Calculated properties

Task: estimate the DFT-r2SCAN result for Ag5Sn2 [P-1].
Answer: density of states within about 0.4 eV of the Fermi energy 0.295 states/eV per atom

Task: estimate the DFT-r2SCAN result for Sn substituting for Zn (site 1 of 2) in CaNi2Zn3 [P6/mmm] (5.56% Sn).
Answer: density of states within about 0.4 eV of the Fermi energy 0.452 states/eV per atom

Task: estimate the r2SCAN+rVV10 result for CoCu11 [C2/m] ((010) biaxial strain, ε = +4.5%).
Answer: density of states within about 0.4 eV of the Fermi energy 0.341 states/eV per atom, electron spin polarization in an energy window around EF -13.70 % and maximum local spin moment 1.935 μB

Task: estimate the DFT-HSE06 result for a neutral B interstitial in NiCu2 [P-3m1] (27-atom cell).
Answer: density of states within about 0.4 eV of the Fermi energy 0.372 states/eV per atom

Q: What does DFT-PBEsol give for Hf2IrSi2 [C2/m]?
A: The density of states within about 0.4 eV of the Fermi energy is 0.357 states/eV per atom.

Task: estimate the HISS result for MoSi8TiW2 [Cmmm].
Answer: density of states within about 0.4 eV of the Fermi energy 0.174 states/eV per atom

Task: estimate the AM05 result for a neutral Mg-on-Ca antisite in CaMg2Rh [Pnma] (32-atom cell).
Answer: density of states within about 0.4 eV of the Fermi energy 0.484 states/eV per atom

Q: What does DFT (LDA) give for a neutral Ga-on-Ta antisite (3-fold site) in Ta5GaB2 [Fmmm] (32-atom cell)?
A: The density of states within about 0.4 eV of the Fermi energy is 0.488 states/eV per atom.

Q: What does DFT (LDA) give for TaAu [P4/mmm] (3 + 3 superlattice)?
A: The density of states within about 0.4 eV of the Fermi energy is 0.549 states/eV per atom.

Q: What does vdW-DF-C09 give for AuCu14Rh [Amm2]?
A: The density of states within about 0.4 eV of the Fermi energy is 0.383 states/eV per atom.